GGA-PBEsol run on Mg2VO3 [Immm], -1% uniaxial strain along [010] (remark: doubtful) finished: hole mass (harmonic mean over directions) = 1.962 m_e